TiTbGe [I4/mmm] | r2SCAN meta-GGA | resistivity times mean free path along worst axis: 55.7 ×10⁻¹⁶ Ω m² | spin polarisation of current: 57 %
SnBa<sub>2</sub>Ge<sub>3</sub> [Fmmm] | r2SCAN meta-GGA | resistivity times mean free path along worst axis: 41.6 ×10⁻¹⁶ Ω m²